First-principles data

crystal; space group; functional; result
As4 Hf2 Ni4 Ti1; No. 6; r2SCAN; electronic density of states N(E_F) with SO coupling 0.16 per eV per atom
Ca3Pt4Si4; Immm; r2SCAN; "electronic density of states N(E_F) with SO coupling 0.38 per eV per atom; cohesive energy with SOC 5.14 eV/atom"
La1 Rh4 Sb3 Sr2; No. 115; r2SCAN; electronic density of states N(E_F) with SO coupling 0.48 per eV per atom
Au4 Br1 Rb7; No. 8; r2SCAN; electronic density of states N(E_F) with SO coupling 0.59 per eV per atom
N1 Pt1 Ti1 V2; No. 123; r2SCAN; "electronic density of states N(E_F) with SO coupling 0.40 per eV per atom; cohesive energy with SOC 5.88 eV/atom"
O6 Pa1 Tl2 W1; No. 225; r2SCAN; electronic density of states N(E_F) with SO coupling 0.43 per eV per atom
Fe9 Hf2 Sc1; No. 166; r2SCAN; "electronic density of states N(E_F) with SO coupling 0.46 per eV per atom; cohesive energy with SOC 4.94 eV/atom"
Nb1 Pt14 Ti1; No. 123; r2SCAN; "electronic density of states N(E_F) with SO coupling 0.91 per eV per atom; cohesive energy with SOC 5.62 eV/atom"
As4 Ca1 Hf1 La2; No. 10; r²SCAN+rVV10; electronic density of states N(E_F) with SO coupling 0.12 per eV per atom
La2CoAu; R-3m; r2SCAN; electronic density of states N(E_F) with SO coupling 0.38 per eV per atom
Ir2 La4 Sn1; No. 63; r2SCAN; electronic density of states N(E_F) with SO coupling 0.69 per eV per atom
Hf1 Pd5 Zn4; No. 123; r2SCAN; electronic density of states N(E_F) with SO coupling 0.40 per eV per atom
Te12 Th7; No. 174; r²SCAN+rVV10; electronic density of states N(E_F) with SO coupling 0.28 per eV per atom
Fe1 Ir1; No. 141; r2SCAN; "electronic density of states N(E_F) with SO coupling 0.71 per eV per atom; cohesive energy with SOC 5.59 eV/atom"
In1 Ir1 N1 Sr2; No. 123; r2SCAN; electronic density of states N(E_F) with SO coupling 0.62 per eV per atom
As1 Ba4 I2 Se1; No. 10; r²SCAN+rVV10; electronic density of states N(E_F) with SO coupling 0.32 per eV per atom
Bi2 Te1 Ti8; No. 12; r2SCAN; electronic density of states N(E_F) with SO coupling 0.63 per eV per atom
Au6 Pd5 Sn1; No. 71; r2SCAN; electronic density of states N(E_F) with SO coupling 0.37 per eV per atom
O2 Pb1 Y2; No. 139; r2SCAN; electronic density of states N(E_F) with SO coupling 0.28 per eV per atom
Ag1 Ba1 S4 Te2; No. 121; r²SCAN+rVV10; electronic density of states N(E_F) with SO coupling 0.28 per eV per atom
Ba2 Pd1 Pt3 Sb4; No. 115; r2SCAN; electronic density of states N(E_F) with SO coupling 0.51 per eV per atom
Ir1 La6 Te5; No. 12; r²SCAN+rVV10; electronic density of states N(E_F) with SO coupling 0.59 per eV per atom
Gd1 Lu1 Sb2; No. 166; r²SCAN+rVV10; electronic density of states N(E_F) with SO coupling 0.13 per eV per atom
Al1 Ca1 Pt2 Sn1; No. 129; r2SCAN; electronic density of states N(E_F) with SO coupling 0.54 per eV per atom
Au4 Ca1 La3; No. 139; r2SCAN; electronic density of states N(E_F) with SO coupling 0.67 per eV per atom
Au2 Eu1 Sb2 Sr1; No. 164; r²SCAN+rVV10; electronic density of states N(E_F) with SO coupling 0.14 per eV per atom
SrBiRhO6; P-31c; r2SCAN; electronic density of states N(E_F) with SO coupling 0.28 per eV per atom
Ge2 Pd6 Pt1; No. 166; r2SCAN; electronic density of states N(E_F) with SO coupling 0.42 per eV per atom
Sc6 Se1 Te2; No. 12; r2SCAN; electronic density of states N(E_F) with SO coupling 0.59 per eV per atom
Bi2 Mg6 Rh1; No. 71; r²SCAN+rVV10; electronic density of states N(E_F) with SO coupling 0.25 per eV per atom
Ca1 Pd1 Pt1 Y1; No. 216; r2SCAN; electronic density of states N(E_F) with SO coupling 0.49 per eV per atom
Fe1 Ir3 Rh12; No. 123; r2SCAN; "electronic density of states N(E_F) with SO coupling 1.04 per eV per atom; cohesive energy with SOC 5.47 eV/atom"